Computed values

At the PET-MAD-S 1.6 (machine-learned potential) level, β-MoGe2 in I4/mmm (-1.2% uniaxial strain along [100]) shows a lowest zone-centre optic mode frequency (negative when imaginary) of 183.8 1/cm.